First-principles data

r2SCAN predicts that Na2TeO3 (#14) (T/K = 300) has a frequency at 50% cumulative lattice thermal conductivity of 47 1/cm and a frequency at 90% cumulative lattice thermal conductivity of 103 1/cm.